First-principles data

r²SCAN run on PbHgSSe (No. 123) finished: unit cell volume (4 atoms) = 101.1 Å³, volume per atom = 25.27 Å³
GGA-PBEsol run on LuCuNI (P3m1) finished: volume of the unit cell = 77.35 Å³, number of atoms in the cell = 4, volume per atom = 19.34 Å³
RPBE run on rutile TiO2 (No. 136) finished: cell volume V (6 atoms) = 65.32 Å³
PET-MAD-S 1.6 (machine-learned potential) run on InSbO2S2 (No. 65) finished: volume of the conventional unit cell (12 atoms) = 208.7 Å³
r²SCAN+rVV10 run on ZnSbCl7 (C2) finished: volume of the conventional unit cell (Z = 16) = 3766 Å³, volume per atom = 26.15 Å³
HSE run on V5Fe (No. 65) finished: cell volume (12 atoms) = 148.4 Å³, volume per atom = 12.36 Å³
MS-B86bl run on CsAsCl6 (No. 216) finished: unit cell volume (Z = 4) = 1364 Å³
r²SCAN run on LiRuO3 (C2/m) finished: conventional cell volume = 220.4 Å³, number of formula units Z = 4
GGA-PBEsol run on Rb3TeH (No. 221) finished: volume of the conventional unit cell (Z = 1) = 169.3 Å³
GGA-PBEsol run on Ti8Ge (No. 139) finished: unit-cell volume (18 atoms) = 290.1 Å³, volume per atom = 16.12 Å³
r²SCAN run on Fe3Zn (No. 194) finished: unit cell volume = 97.60 Å³, number of formula units Z = 2
r²SCAN+U+rVV10 run on CsHg2MnBr8 (No. 2) finished: cell volume (12 atoms) = 374.8 Å³
r²SCAN+D4 run on GeSiSe3 (No. 14) finished: unit-cell volume (20 atoms) = 515.6 Å³
r²SCAN run on ZrSiS (No. 129) finished: unit cell volume = 102.6 Å³, number of atoms in the cell = 6, volume per atom = 17.10 Å³
GGA-PBEsol run on B5N2PAs2 (R3m) finished: cell volume V (hexagonal axes) = 301.1 Å³, number of formula units Z = 3
rVV10 run on Xe (No. 225) finished: unit cell volume = 217.4 Å³, number of atoms in the cell = 4
MACE-MPA-0 (machine-learned potential) run on In2GaAlO6 (No. 187) finished: cell volume V (10 atoms) = 116.3 Å³
r²SCAN run on Tl2SnF6 (No. 164) finished: cell volume (9 atoms) = 151.7 Å³
GGA-PBEsol run on MgCdW2O6 (No. 31) finished: unit-cell volume = 216.4 Å³, number of formula units Z = 2
GGA-PBEsol run on B2 CoGa (Pm-3m) finished: cell volume V (Z = 1) = 22.92 Å³
r²SCAN run on KLu(SO4)2 (No. 148) finished: unit cell volume (hexagonal axes) = 509.4 Å³, number of formula units Z = 3
MACE-MPA-0 (machine-learned potential) run on BaGeO3 (No. 19) finished: unit cell volume = 355.8 Å³, number of formula units Z = 4
rVV10 run on O (No. 67) (remark: doubtful: it relaxed to a cell whose proportions differ from the given one's by over 8%) finished: unit cell volume (8 atoms) = 95.50 Å³, volume per atom = 11.94 Å³
rVV10 run on HfSe2Br2 (No. 12) finished: conventional cell volume = 552.0 Å³, number of atoms in the cell = 20, volume per atom = 27.60 Å³
r²SCAN run on Cu2HgGeTe2S2 (Fmm2) finished: unit cell volume (32 atoms) = 772.5 Å³
PET-OMat-S (machine-learned potential) run on CuAgP2Se2 (Pmc21) finished: unit cell volume (Z = 2) = 259.0 Å³
r²SCAN run on W2RhPt3 (No. 5) finished: unit cell volume = 179.3 Å³, number of atoms in the cell = 12
GGA-PBEsol run on BaCr2As2 (No. 139) (remark: not the ground state) finished: unit-cell volume = 208.8 Å³, number of formula units Z = 2, volume per atom = 20.88 Å³
r²SCAN run on Ga5C (No. 119) finished: volume of the unit cell = 196.1 Å³, number of formula units Z = 2
r²SCAN run on Ba6RhAgAu2 (No. 146) finished: unit-cell volume (hexagonal axes, 30 atoms) = 1279 Å³, volume per atom = 42.62 Å³
optB88-vdW run on TaTiMoRh (P4mm) finished: unit cell volume (4 atoms) = 63.65 Å³
r²SCAN+rVV10 run on LaBiSe3 (No. 62) finished: volume of the conventional unit cell = 545.8 Å³, number of atoms in the cell = 20, volume per atom = 27.29 Å³